Within rVV10, BiSbSSe2 (P2/m, No. 10) is found to have a unit cell volume of 279.9 Å³ and a number of formula units Z of 2.

In3O4Br (P4/mmm) was studied in PBEsol, where its unit cell volume equals 126.3 Å³ and its number of atoms in the cell equals 8.